Calculated properties

crystal & space group & case & theory & remark & result \\
\hline
monoclinic HfO2 & P21/c & interstitial N next to interstitial N & HSE & N_i can rearrange into a lower defect & binding energy Eb (EF at midgap, energy released on pairing) 2.63 eV; binding energy Eb (neutral defects, energy released on pairing) 3.18 eV \\
beta-Ga2O3 & C2/m & Zn_Ga-Sn_Ga & HSE & - & binding energy Eb (Fermi level at the host's own trapped hole's level, energy released on pairing) -0.29 eV; binding energy Eb (EF at midgap, energy released on pairing) 0.48 eV; binding energy Eb (EF at the CBM, energy released on pairing) 0.48 eV; binding energy Eb (neutral defects, energy released on pairing) 3.69 eV \\